Simulation summary

Hf5Cd2Sn3B6 (R3m); DFT (r2SCAN); density 10.30 g/cm³; decomposition energy ΔEd (compound minus competing phases) 32 meV per atom; cohesive energy (E_coh) 5.73 eV atom⁻¹; total DOS at the Fermi energy 0.19 per eV per atom
Li7MgN3 (#166); DD-r2SCANH; calculated band gap Eg 3.4 eV